At the DFT (r2SCAN) level, HgRuP2 (R3m) shows a unit-cell volume (hexagonal axes) of 248.2 Å³ and a number of formula units Z of 3.